{"compound": "V4NiB4", "space_group": "C2/m, No. 12", "method": "r2SCAN", "conventional cell volume (18 atoms) [Å³]": 164.5}
{"compound": "Ba2FeTiO6", "space_group": "Pmmm, No. 47", "method": "r²SCAN+U", "conventional cell volume [Å³]": 253.2, "number of atoms in the cell": 20, "volume per atom [Å³]": 12.66}
{"compound": "SiGe", "space_group": "P21/m, No. 11", "method": "Tersoff (force field)", "conventional cell volume [Å³]": 170.2, "number of formula units Z": 4}
{"compound": "CuZrF6", "space_group": "I4/m, No. 87", "method": "r2SCAN", "conventional cell volume (Z = 2) [Å³]": 251.5, "volume per atom [Å³]": 15.72}
{"compound": "ZrPt2Se4Te2", "space_group": "P-3m1", "method": "rVV10", "conventional cell volume (Z = 1) [Å³]": 225.3}
{"compound": "LiGaSi2O6", "space_group": "C222, No. 21", "method": "HSE06", "conventional cell volume [Å³]": 267.8, "number of formula units Z": 2}
{"compound": "Sc7InN8", "space_group": "C2/m", "method": "PET-MAD-S 1.6 (machine-learned potential)", "conventional cell volume [Å³]": 366.5, "number of atoms in the cell": 32}
{"compound": "PtCu2P2", "space_group": "Pca21, No. 29", "method": "r²SCAN+rVV10", "conventional cell volume [Å³]": 1114, "number of atoms in the cell": 80}